Calculated properties

Q: What does harmonic phonons (r2SCAN+rVV10, with PBEsol+U's Born charges) give for BaBi2Ru8O24 (Cm)?
A: The band-edge frequency ratio f_upper/f_lower of the first phononic bandgap calculated with r2SCAN (1 if no gap exists) is 1.13, the r2SCAN-calculated energy of zero-point motion is 67.6 meV atom⁻¹, the phonon entropy at 298 K calculated with r2SCAN is 686 J/(mol K) and the constant-volume heat capacity at 298 K (r2SCAN, harmonic approximation) is 658 J/(mol K).

Task: estimate the r2SCAN, harmonic result for CoRu3 (P6_3/mmc).
Answer: band-edge frequency ratio f_upper/f_lower of the first phononic bandgap calculated with r2SCAN (1 if no gap exists) 1, r2SCAN-calculated energy of zero-point motion 36.5 meV atom⁻¹ and phonon entropy at 298 K calculated with r2SCAN 112.4 J/(mol K)

Q: What does r2SCAN, harmonic give for neodymium mononitride (NdN) (P6_3mc)?
A: The band-edge frequency ratio f_upper/f_lower of the first phononic bandgap calculated with r2SCAN (1 if no gap exists) is 1.25, the r2SCAN-calculated energy of zero-point motion is 49.6 meV atom⁻¹ and the phonon entropy at 298 K calculated with r2SCAN is 51.4 J/(mol K).

Q: What does r2SCAN, harmonic give for ScW2Re2C4 (P-3m1)?
A: The band-edge frequency ratio f_upper/f_lower of the first phononic bandgap calculated with r2SCAN (1 if no gap exists) is 1.22, the r2SCAN-calculated energy of zero-point motion is 74.1 meV atom⁻¹ and the phonon entropy at 298 K calculated with r2SCAN is 158.4 J/(mol K).

Q: What does r2SCAN, harmonic give for Pd3Te2 (Cmcm)?
A: The band-edge frequency ratio f_upper/f_lower of the first phononic bandgap calculated with r2SCAN (1 if no gap exists) is 1, the r2SCAN-calculated energy of zero-point motion is 19.2 meV atom⁻¹ and the phonon entropy at 298 K calculated with r2SCAN is 223.5 J/(mol K).

Task: estimate the r2SCAN+D4, harmonic result for W2Si3As3S4 (P-6).
Answer: band-edge frequency ratio f_upper/f_lower of the first phononic bandgap calculated with r2SCAN (1 if no gap exists) 1.47, r2SCAN-calculated energy of zero-point motion 50.2 meV atom⁻¹ and phonon entropy at 298 K calculated with r2SCAN 293 J/(mol K)

Q: What does r2SCAN, harmonic give for TiV2C2 (R-3m) (element: C)?
A: The band-edge frequency ratio f_upper/f_lower of the first phononic bandgap calculated with r2SCAN (1 if no gap exists) is 1.34, the r2SCAN-calculated energy of zero-point motion is 79.5 meV atom⁻¹, the phonon entropy at 298 K calculated with r2SCAN is 70.0 J/(mol K), the carbon phonon band centre ωav (r2SCAN) is 627 cm^-1, the C-sublattice mean force constant at the r2SCAN level is 285 N/m and the one-dimensional root-mean-square displacement of carbon at 0 K from r2SCAN is 0.0491 angstrom.

Task: estimate the r2SCAN, harmonic result for Li5Zr3S8 (R-3m).
Answer: band-edge frequency ratio f_upper/f_lower of the first phononic bandgap calculated with r2SCAN (1 if no gap exists) 1, r2SCAN-calculated energy of zero-point motion 40.2 meV atom⁻¹ and phonon entropy at 298 K calculated with r2SCAN 434 J/(mol K)

Task: estimate the r2SCAN+rVV10, harmonic result for Ba8P5H (I-4) (element: H).
Answer: band-edge frequency ratio f_upper/f_lower of the first phononic bandgap calculated with r2SCAN (1 if no gap exists) 1.08, r2SCAN-calculated energy of zero-point motion 25.0 meV atom⁻¹, phonon entropy at 298 K calculated with r2SCAN 584 J/(mol K), hydrogen phonon band centre ωav (r2SCAN) 348 cm^-1, H-sublattice mean force constant at the r2SCAN level 8 N/m and one-dimensional root-mean-square displacement of hydrogen at 0 K from r2SCAN 0.242 angstrom

Task: estimate the r2SCAN, harmonic result for Sr2ScNbO6 (P2_1/c).
Answer: band-edge frequency ratio f_upper/f_lower of the first phononic bandgap calculated with r2SCAN (1 if no gap exists) 1.08, r2SCAN-calculated energy of zero-point motion 58.5 meV atom⁻¹ and phonon entropy at 298 K calculated with r2SCAN 222 J/(mol K)

Q: What does r2SCAN, harmonic give for UFeZn2 (P21/m)?
A: The band-edge frequency ratio f_upper/f_lower of the first phononic bandgap calculated with r2SCAN (1 if no gap exists) is 1.04, the r2SCAN-calculated energy of zero-point motion is 29.6 meV atom⁻¹ and the phonon entropy at 298 K calculated with r2SCAN is 138.8 J/(mol K).

Q: What does r2SCAN, harmonic give for AcAsS (P21/m)?
A: The band-edge frequency ratio f_upper/f_lower of the first phononic bandgap calculated with r2SCAN (1 if no gap exists) is 1.12, the r2SCAN-calculated energy of zero-point motion is 28.1 meV atom⁻¹ and the phonon entropy at 298 K calculated with r2SCAN is 109.5 J/(mol K).

Q: What does r2SCAN, harmonic give for CrB-type YGe?
A: The band-edge frequency ratio f_upper/f_lower of the first phononic bandgap calculated with r2SCAN (1 if no gap exists) is 1, the r2SCAN-calculated energy of zero-point motion is 27.5 meV atom⁻¹ and the phonon entropy at 298 K calculated with r2SCAN is 70.0 J/(mol K).

Q: What does r2SCAN, harmonic give for Sr9Sn3N2 (P-3m1)?
A: The band-edge frequency ratio f_upper/f_lower of the first phononic bandgap calculated with r2SCAN (1 if no gap exists) is 1.08, the r2SCAN-calculated energy of zero-point motion is 24.3 meV atom⁻¹ and the phonon entropy at 298 K calculated with r2SCAN is 595 J/(mol K).

Q: What does r2SCAN, harmonic give for InB3O6 (C2)?
A: The band-edge frequency ratio f_upper/f_lower of the first phononic bandgap calculated with r2SCAN (1 if no gap exists) is 1.07, the r2SCAN-calculated energy of zero-point motion is 115.8 meV atom⁻¹ and the phonon entropy at 298 K calculated with r2SCAN is 138 J/(mol K).

Task: estimate the r2SCAN, harmonic result for Y3GaTe2 (C2/m).
Answer: band-edge frequency ratio f_upper/f_lower of the first phononic bandgap calculated with r2SCAN (1 if no gap exists) 1, r2SCAN-calculated energy of zero-point motion 23.1 meV atom⁻¹ and phonon entropy at 298 K calculated with r2SCAN 238.2 J/(mol K)